Simulation summary

At the DFT-r2SCAN level, anti-Ruddlesden-Popper Ca4P2O shows a CV at 50 K of 37.1 J/(mol K), a CV at 100 K of 93.1 J/(mol K), a CV at 200 K of 141.4 J/(mol K), a CV at 298 K of 157.5 J/(mol K), a CV at 600 K of 170.1 J/(mol K) and a CV at 1000 K of 172.9 J/(mol K). At the DFT-r2SCAN level, TbAsSe in Pnma shows a CV at 50 K of 26.4 J/(mol K), a CV at 100 K of 54.3 J/(mol K), a CV at 200 K of 68.7 J/(mol K), a CV at 298 K of 72.0 J/(mol K), a CV at 600 K of 74.1 J/(mol K) and a CV at 1000 K of 74.7 J/(mol K). According to DFT-r2SCAN, TlCd(NO2)3 in R3 has a CV at 50 K of 77 J/(mol K), a CV at 100 K of 133 J/(mol K), a CV at 200 K of 176 J/(mol K), a CV at 298 K of 197 J/(mol K), a CV at 600 K of 236 J/(mol K) and a CV at 1000 K of 257 J/(mol K). At the r²SCAN+U level, NiCoF4 in Cmmm shows a CV at 50 K of 18.6 J/(mol K), a CV at 100 K of 57.0 J/(mol K), a CV at 200 K of 106.2 J/(mol K), a CV at 298 K of 126.0 J/(mol K), a CV at 600 K of 143.4 J/(mol K) and a CV at 1000 K of 147.0 J/(mol K).